First-principles data

EuNb2V2O11 (R-3m) / DFT-r2SCAN / DOS at the Fermi level: 0.49 per eV per atom
filled Re3B-type V3PN / DFT-r2SCAN / DOS at the Fermi level: 0.63 per eV per atom
BaRuIn4 (Pmma) / DFT-r2SCAN / DOS at the Fermi level: 0.59 per eV per atom
MgPt6Al5 (C2/m) / DFT-r2SCAN / DOS at the Fermi level: 0.27 per eV per atom
Ti6Co2Ir (Immm) / DFT-r2SCAN / DOS at the Fermi level: 0.93 per eV per atom
Y2AuSn (Amm2) / DFT-r2SCAN / DOS at the Fermi level: 0.35 per eV per atom
BaCa2Zn6 (P6/mmm) / DFT-r2SCAN / DOS at the Fermi level: 0.60 per eV per atom
Zr3Ti2Pt3 (P6_3/mcm) / DFT-r2SCAN / DOS at the Fermi level: 0.70 per eV per atom
SrAu3Sn3 (Pmmn) / DFT-r2SCAN / DOS at the Fermi level: 0.32 per eV per atom
BaZnAl2 (R-3m) / DFT-r2SCAN / DOS at the Fermi level: 0.58 per eV per atom
Hf2Al4C5 (R-3m) / DFT-r2SCAN / DOS at the Fermi level: 0.16 per eV per atom
Mg2Pd3Zn (Cmmm) / DFT-r2SCAN / DOS at the Fermi level: 0.24 per eV per atom
TaRu3 (P-6m2) / DFT-r2SCAN / DOS at the Fermi level: 0.95 per eV per atom
Zr5Co (Cm) / DFT-r2SCAN / DOS at the Fermi level: 1.11 per eV per atom
LaRu2Si2 (I4/mmm) / DFT-r2SCAN / DOS at the Fermi level: 0.37 per eV per atom
Au2HfIn (Fm-3m) / DFT-r2SCAN / DOS at the Fermi level: 0.27 per eV per atom
Hf2Ni5Ir (Pbam) / DFT-r2SCAN / DOS at the Fermi level: 0.53 per eV per atom
Cr3CoP4 (Pm) / DFT-r2SCAN / DOS at the Fermi level: 0.43 per eV per atom
SrRh2Sb2 (I4/mmm) / DFT-r2SCAN / DOS at the Fermi level: 0.64 per eV per atom
Mn4Rh8Ga3Ge (R-3m) / DFT-r2SCAN / DOS at the Fermi level: 0.24 per eV per atom
La6In2ON (Fm-3m) / r²SCAN+rVV10 / DOS at the Fermi level: 0.40 per eV per atom
Hf2SbAs (P6_3/mmc) / DFT-r2SCAN / DOS at the Fermi level: 0.23 per eV per atom
Ba3Au3O (C2/m) / DFT-r2SCAN / DOS at the Fermi level: 0.62 per eV per atom
Sr3CaIr8 (R3m) / DFT-r2SCAN / DOS at the Fermi level: 0.64 per eV per atom
LaNiSb2 (P4/nmm) / DFT-r2SCAN / DOS at the Fermi level: 0.66 per eV per atom
PtTi3Te6 (R-3) / DFT-r2SCAN / DOS at the Fermi level: 0.49 per eV per atom